Task: estimate the rev-vdW-DF2 result for rhombohedral Pt11ZrS24 (No. 148).
Answer: total magnetic moment 0.00 μB/formula unit

Task: estimate the DFT (r2SCAN) result for orthorhombic CoAl6 (No. 63).
Answer: total magnetic moment 0.00 μB/formula unit

Q: What does DFT (r2SCAN) give for ScFeGe (P-62m)?
A: The total magnetic moment is 0.00 μB/formula unit.

Task: estimate the DFT-PBE result for tetragonal LaIr2AlSi (No. 107).
Answer: total magnetic moment 0.00 μB/formula unit